DFT results

| Compound | Space group | Functional | Remark | Net magnetic moment [μB/formula unit] |
|---|---|---|---|---|
| LiMgIn2 | I4/mmm | r²SCAN | - | 0.00 |
| CaHfTeO6 | P312 | r²SCAN | - | 0.00 |
| Heusler TaCo2Al | - | WC | - | 1.91 |
| SbCN2S2F6 | P-1 | r2SCAN+rVV10 | - | 0.00 |
| Li2AgB2 | P-6m2 | r²SCAN | - | 0.00 |
| Cu3SbSe3 | Pnma | HSE06+D3 | - | 0.00 |
| Cd4Te3Se | Pmm2 | r2SCANh | - | 0.00 |
| Mg4Co | C2/c | LDA | another spin order may be lower | 0.76 |
| PbPS3 | P21/c | GGA-PBE | - | 0.00 |
| PrRh2B2C | I4/mmm | r2SCAN+rVV10 | 4f moments left out | 0.00 |
| KMnF2Cl2 | P4/mmm | r2SCAN-L | - | 4.00 |
| Sr4Te3 | R-3m | r²SCAN | - | 0.00 |